Ge1 Ni1 Si1 Zr2 (space group C2/m), (001)-plane biaxial strain: -1.2% by r2SCAN => atomic volume 16 Å³/atom
Ac6 O12 Pu1 (space group R$\bar{3}$) by r2SCAN => N$_V$ (300 K) 5.2e+20 cm^-3, spacing between the uppermost valence band and the next one of like spin 0.58 eV, E$_{VBM}$ − E$_{VBM}$(opposite spin) 0.67 eV